trigonal zirconium titanium tungsten telluride (ZrTiWTe6) (P312, trigonal) / rev-vdW-DF2 / volume of the conventional unit cell (9 atoms): 242.1 Å³
orthorhombic HgCdSSe (Pmm2, orthorhombic) / DFT-PBE / volume of the conventional unit cell (4 atoms): 113.6 Å³
monoclinic Al2Ga2N3P (Pm, monoclinic) / DFT-PBEsol / volume of the conventional unit cell: 102.6 Å³ / number of atoms in the cell: 8
tetragonal gallium molybdenum oxide (GaMoO4) (I41md, tetragonal) / r2SCAN+U+rVV10 / volume of the conventional unit cell: 252.7 Å³ / number of formula units Z: 4 / volume per atom: 10.53 Å³
KMo3As3 (P63/m) / r2SCAN+rVV10 / volume of the conventional unit cell: 319.6 Å³ / number of formula units Z: 2
orthorhombic vanadium zirconium nitride (V2ZrN) (Cmmm, orthorhombic) / MACE-MPA-0 (machine-learned potential) / volume of the conventional unit cell: 110.3 Å³ / number of atoms in the cell: 8
PdHg (P213) / PET-MAD-S 1.6 (machine-learned potential) / volume of the conventional unit cell: 145.2 Å³ / number of formula units Z: 4
monoclinic scandium germanide (ScGe) (P21/m, monoclinic) / SevenNet-0 (machine-learned potential) / volume of the conventional unit cell: 77.41 Å³ / number of atoms in the cell: 4
orthorhombic calcium zinc arsenide (Ca2ZnAs2) (Cmc21, orthorhombic) / SevenNet-0 (machine-learned potential) / volume of the conventional unit cell (20 atoms): 483.7 Å³ / volume per atom: 24.18 Å³
Cu3Au-type Cu3Pd / DFT-HSE06 / volume of the conventional unit cell (4 atoms): 51.20 Å³
rhombohedral potassium lithium phosphide (KLi2P) (R3m, rhombohedral) / DFT-r2SCAN / volume of the conventional unit cell (hexagonal axes): 282.3 Å³ / number of formula units Z: 3
Ga3Al2PAs4 (Cm) / PET-OMat-S (machine-learned potential) / volume of the conventional unit cell: 461.8 Å³ / number of formula units Z: 2
tetragonal lithium zinc aluminum oxide (LiZn2AlO4) (I-42m, tetragonal) / DFT-r2SCAN / volume of the conventional unit cell (16 atoms): 174.4 Å³ / volume per atom: 10.90 Å³
trigonal Zn3HgSTe3 (P3m1, trigonal) / HSE12 / volume of the conventional unit cell: 224.1 Å³ / number of formula units Z: 1
CsLiS (P213) / DFT-r2SCAN / volume of the conventional unit cell (Z = 4): 324.0 Å³ / volume per atom: 27.00 Å³
monoclinic niobium platinum sulfide (NbPtS4) (P2/m, monoclinic) / GFN1-xTB (tight binding) (remark: doubtful: it relaxed to a cell whose proportions differ from the given one's by over 8%) / volume of the conventional unit cell: 97.89 Å³ / number of formula units Z: 1
orthorhombic AlIn4P2Sb3 (Imm2, orthorhombic) / DFT-r2SCAN / volume of the conventional unit cell: 598.4 Å³ / number of atoms in the cell: 20 / volume per atom: 29.92 Å³
hexagonal vanadium nickel germanide (VNiGe) (P-62m, hexagonal) / DFT-r2SCAN / volume of the conventional unit cell (9 atoms): 117.8 Å³
tetragonal MgSr2S2I2 (I4/mmm, tetragonal) / DFT-HSE06 / volume of the conventional unit cell (14 atoms): 413.4 Å³
tetragonal TiAgZnSn intermetallic (P4mm, tetragonal) / HISS / volume of the conventional unit cell: 71.83 Å³ / number of atoms in the cell: 4 / volume per atom: 17.96 Å³
half-Heusler BiPtLa (F-43m, cubic) / DFT-PBEsol / volume of the conventional unit cell (Z = 4): 323.7 Å³
rhombohedral Mg3S2Se (R3, rhombohedral) / DFT-PBEsol / volume of the conventional unit cell (hexagonal axes): 851.5 Å³ / number of formula units Z: 6
tetragonal platinum nickel silicide (PtNi2Si3) (P-4m2, tetragonal) / DFT-PBEsol / volume of the conventional unit cell (6 atoms): 81.15 Å³ / volume per atom: 13.52 Å³
monoclinic titanium cobalt nickel silicide (Ti2CoNiSi4) (Pm, monoclinic) / DFT-PBEsol / volume of the conventional unit cell (Z = 1): 100.6 Å³
ferroelectric TaLiO3 (R3c, rhombohedral) / DFT-PBE / volume of the conventional unit cell (hexagonal axes, 30 atoms): 324.7 Å³ / volume per atom: 10.82 Å³
orthorhombic ordered SiSe0.75S0.25 (Pmn21, orthorhombic) / DFT-HSE06 / volume of the conventional unit cell (16 atoms): 332.6 Å³
Ba2GaSbO6 (Fm-3m) / r2SCAN+rVV10 / volume of the conventional unit cell (40 atoms): 518.4 Å³
tetragonal V2Ru intermetallic (I4/mmm, tetragonal) / rMS-RPBEl / volume of the conventional unit cell (6 atoms): 79.60 Å³
orthorhombic SiGe (Pmma, orthorhombic) / vdW-DF-cx / volume of the conventional unit cell: 87.80 Å³ / number of formula units Z: 2
monoclinic Zn4Mg2Se4TeS (Cm, monoclinic) / WC / volume of the conventional unit cell (Z = 2): 573.9 Å³
orthorhombic CoPt3Ni2 intermetallic (Cmmm, orthorhombic) / DFT-PBEsol / volume of the conventional unit cell (Z = 4): 309.2 Å³
rhombohedral LuLiSiCO6 (R3, rhombohedral) / SevenNet-0 (machine-learned potential) / volume of the conventional unit cell (hexagonal axes): 364.9 Å³ / number of formula units Z: 3